Simulation summary

MoPd3Zn2 (P4/mmm) / r2SCAN meta-GGA / ρ0 × λ (∥ c): 13.99 10⁻¹⁶ Ω m²
Ba2Zn3 (R-3m) / r2SCAN meta-GGA / ρ0 × λ (∥ c): 25.86 10⁻¹⁶ Ω m²